DFT results

Calculations on Ni3Cu (R-3m) with r2SCAN yield a PDOS(EF) of nickel 3d orbitals per eV per atom of Ni of 1.17 and a PDOS(EF) of copper 3d orbitals per eV per atom of Cu of 0.17.
With r2SCAN+rVV10, we obtain for a (10-1)-oriented surface of ordered TlSbSe0.5S1.5 (P-1, No. 2) (remark: perhaps lowered by a distortion) a surface energy of 0.26 J/m2.
Calculations on Li6BP(PO4)2 (Pm, No. 6) with r2SCAN+rVV10 yield a mean atomic volume of 10.8 Å3/atom.
Calculations on Y6Ge2PSe3 (C2/m) with r2SCAN yield a worst-axis resistivity scaling figure of merit ρ0 × λ of 48.8 ×10⁻¹⁶ Ω m².